Simulation summary

Calculations on Li2PtSb (space group F-43m, no. 216) with r2SCAN-L yield a cell volume V of 254.2 Å³, a number of formula units Z of 4 and a volume per atom of 15.88 Å³.

With GGA-PBEsol, we obtain for CdO (space group P4_2/mmc, no. 131) a cell volume V of 63.89 Å³, a number of atoms in the cell of 4 and a volume per atom of 15.97 Å³.

Calculations on Li2Mg2O5Pb2 (space group P-3m1, no. 164) with PBE+D3(BJ) yield a cell volume V of 130.2 Å³, a number of atoms in the cell of 11 and a volume per atom of 11.83 Å³.

Calculations on As3Pd5 (space group C2, no. 5) with r2SCAN+rVV10 yield a cell volume V of 518.4 Å³ and a number of atoms in the cell of 32.

Calculations on Ge7Si (space group P3m1, no. 156) with GGA-PBEsol yield a cell volume V of 180.3 Å³ and a number of atoms in the cell of 8.

With PET-OMat-S (machine-learned potential), we obtain for D022 Al3Ti (space group I4/mmm, no. 139) a cell volume V (8 atoms) of 126.7 Å³ and a volume per atom of 15.84 Å³.

Calculations on Li2MgPb3 (space group P4/mmm, no. 123) with GGA-PBEsol yield a cell volume V (Z = 1) of 137.8 Å³.

Calculations on TaB2 (space group R-3m) with GGA-PBEsol yield a cell volume V (hexagonal axes, Z = 18) of 499.0 Å³.

Calculations on MnOZr3 (space group Pm-3m, no. 221) with MACE-MPA-0 (machine-learned potential) yield a cell volume V (Z = 1) of 90.79 Å³.

Calculations on Cu3Pt (space group Pm-3m, no. 221) with GGA-PBEsol yield a cell volume V of 49.08 Å³ and a number of formula units Z of 1.

Calculations on TlBa2NbO6 (space group R-3m) with HSE06 hybrid DFT yield a cell volume V (hexagonal axes) of 939.0 Å³ and a number of formula units Z of 6.

With PET-OMat-S (machine-learned potential), we obtain for Ag4CaIn2Mg (space group C2/m, no. 12) (remark: doubtful) a cell volume V (16 atoms) of 333.7 Å³.

With PET-OMAD-S (machine-learned potential), we obtain for HgIn2Se4 (space group C2, no. 5) a cell volume V (14 atoms) of 395.0 Å³.

Calculations on Al3As2GaPSb (space group Pm, no. 6) with HSE06 hybrid DFT yield a cell volume V (8 atoms) of 190.6 Å³.

Calculations on B4Mo3 (space group Immm, no. 71) with MACE-MPA-0 (machine-learned potential) yield a cell volume V of 135.8 Å³ and a number of formula units Z of 2.

Calculations on Ba2Hg (space group I4/mmm, no. 139) with HISS yield a cell volume V of 280.4 Å³ and a number of formula units Z of 2.